DFT results

1. Ag2O3 (space group Fdd2): HSE06 conventional cell volume (Z = 8) 507.2 Å³
2. TiWN2 (space group Pmm2): r2SCAN cell volume (Z = 1) 39.53 Å³
3. GaAlN2 (space group R3m): SevenNet-0+D3(BJ) (machine-learned potential) unit-cell volume (hexagonal axes) 131.6 Å³, number of formula units Z 3
4. Sc2HfN3 (space group P-3m1): rMS-RPBEl volume of the unit cell (Z = 1) 69.59 Å³